Computed values

r2SCAN meta-GGA run on Ce(IO3)2F2 in Pna21 finished: Vzz(Ce) = -13.1 ×10²¹ V/m², asymmetry parameter of the electric field gradient at Ce = 0.89
r2SCAN meta-GGA run on CoRh3Al4 in P4/mmm finished: distance between the nearest cobalt and aluminum atoms = 2.48 Å, distance between the nearest rhodium and aluminum atoms = 2.56 Å
HSEsol run on SrRuFeO6 in P312 finished: theoretical largest spacing between adjacent energy levels near the Fermi level = 1.676 eV, theoretical energy gap between occupied and unoccupied states = 1.676 eV, maximum local spin moment = 2.734 Bohr magnetons
r²SCAN with HSE06 band edges run on orthorhombic barium fluoride in Pnma, interstitial hydrogen (H_i), at the defect's most favorable μ limit finished: E_form (EF at midgap) = 1.46 eV
r²SCAN with HSE06 band edges run on CuPdSbS3 in P212121, palladium-on-copper antisite defect (Pd_Cu) finished: E_ZPL (hole capture, initial charge -1) = 0.78 eV, Franck-Condon shift dFC for capture of a hole by a center of charge -1 = 0.11 eV, average phonon energy for hole capture in charge state -1 = 20 meV, peak photon energy emitted if hole capture by the -1 charge state is radiative = 0.66 eV
HSE06 hybrid DFT run on 12R-Ba4CeMn3O12 finished: max abs(m) in Mn atomic spheres = 2.58 Bohr magnetons
r2SCAN meta-GGA run on LaSc2Se4 in Cmcm finished: real relative permittivity (n² − k²) at 633 nm = 6.2, ε″(633 nm) = 0.77
r2SCAN meta-GGA run on Ir8Ni in I4/mmm, +2% biaxial strain in the (110) plane finished: spectral reflectance at 589 nm = 75.83 %, 589 nm refractive index = 2.870, 193 nm refractive index = 0.896
r2SCAN meta-GGA run on YRhPdGe2 in P4/nmm finished: Vzz(Y) = 1.83 ×10²¹ V/m², asymmetry parameter of the electric field gradient at Y = 0.00, Vzz(Rh) = 0.59 ×10²¹ V/m², asymmetry parameter of the electric field gradient at Rh = 0.00, Vzz(Pd) = -1.94 ×10²¹ V/m², asymmetry parameter of the electric field gradient at Pd = 0.00
r²SCAN+rVV10 run on Au(O2)F in C2221 finished: exfoliation energy = 20.7 meV/Å^2, energy per atom required to isolate a layer from the bulk = 73 meV/atom, ionization potential (IP) of the isolated layer = 7.13 eV
r²SCAN with spin–orbit coupling run on RbCr3Se3 in P63/m finished: orbital magnetic moment of selenium with spins along the a axis = -0.001 Bohr magnetons
r²SCAN+rVV10 run on Ba5Sb4(001) (Cmce) with a CuAl2(101) (I4/mcm) overlayer finished: shortest interatomic distance across the interface = 2.57 Å, interfacial dipole shift = 2.52 eV
DD-RSH-CAM run on Mg2In2Se5 in P-3m1, Li on Mg's site finished: (+1/−1) CTL above the VBM = 0.69 eV, (+1/−1) CTL below the CBM = 1.18 eV
DFT (PBEsol) run on ZrHfAlC in P-3m1, lattice parameters set to ZrNbAlC values finished: phonon resistivity ρph perpendicular to c at T = 300 K = 11.95 uOhm cm, c-axis electron-phonon resistivity at 300 K = 45.86 uOhm cm, average distance an electron travels between collisions at 300 K = 11.10 nm
DFT (PBEsol) run on Sc7In2N7 in I4/mmm finished: theoretical band-gap energy = 0.00 eV
r²SCAN+rVV10 run on ordered GeTe0.5Se0.5 in Pmc21 finished: vib. free energy (50 K) = 19 meV/atom, vib. free energy (100 K) = 13 meV/atom, vib. free energy (200 K) = -15 meV/atom, vib. free energy (298 K) = -54 meV/atom, vib. free energy (600 K) = -220 meV/atom, vib. free energy (1000 K) = -499 meV/atom
r²SCAN+rVV10 run on Y3TeI7 in P3m1 finished: me* (DOS) = 3.5 m_0, NC (300 K) = 1.6e+20 per cm³, splitting between the lowest and second-lowest conduction bands = 0.00 eV, mh* = 1.2 m_0, hole density-of-states effective mass = 2.4 m_0, 300 K effective density of valence-band states NV = 9.1e+19 per cm³
r²SCAN+U run on YMo16O44 in P1 finished: density = 4.06 g/cm^3, energy above the convex hull of competing phases = 3 meV/atom
r²SCAN with spin–orbit coupling run on ordered Bi2Te1.5S1.5 in R3m (remark: The undoped crystal's own electrons and holes change the coefficient by 10 μV/K or more up to 10¹⁹ per cm³ at 300 K, up to 10²⁰ at 600 K and up to 10²⁰ at 900 K, and the second set's often at heavier doping and lower temperature too. Those values, of which some even have their sign reversed, hang on the gap, and on giving electrons and holes the same relaxation time. r2SCAN usually makes a gap too narrow. HSE06 gives these bands a gap of 0.03 eV) finished: S_undoped(300 K) with DOS scattering = -75 uV/K, S_undoped(600 K) with DOS scattering = -90 uV/K, S_undoped(900 K) with DOS scattering = -102 uV/K
DFT (PBEsol) run on WTiC2 in Pmm2, neutral tungsten monovacancy (V_W), 32-atom host supercell, chemical potentials taken from the elemental phases finished: formation energy = 4.71 eV
DFT (PBEsol) run on Ag3Ga2Al6 in R-3m (remark: doubtful) finished: D(E) averaged from about 0.4 eV below to about 0.4 eV above EF = 0.339 states/eV per atom
r2SCAN meta-GGA run on Ta2Ni3Pt4 in C2/m finished: Vzz(Ta) = 9.82 ×10²¹ V/m², asymmetry parameter of the electric field gradient at Ta = 0.70, magnitude of the Ta quadrupole coupling constant = 753 MHz, highest zero-field quadrupole resonance frequency of the Ta nuclei = 153 MHz
r2SCAN meta-GGA run on Ce2GeNbN5 in Cmc21 finished: unscreened plasma frequency = 0.95 eV, square root of the mean-square Fermi velocity = 0.90 ×10⁵ m/s, ρλ = 60.1 ×10⁻¹⁶ Ω m², plasma frequency along the direction where it is lowest = 0.44 eV, maximum plasma frequency = 1.20 eV, electrical resistivity times electron mean free path (ρ·λ) for transport along the best axis = 38.7 ×10⁻¹⁶ Ω m²
r2SCAN meta-GGA run on Er3CuSiS7 in P63 finished: electronic part of the relative permittivity (εel) = 6.89, ε_ion = 8.30, refractive index (RI) = 2.63, double refraction = 0.054, R (below Eg) = 0.201, electronic contribution to the polarizability = 37.2 Å³ per formula unit